DFT results

Compound	Case	Functional	Formation energy with respect to competing phases (LDA) [meV per atom]
NiAs-type IrSb	compare: mixture	LDA against the same mixture relaxed again	112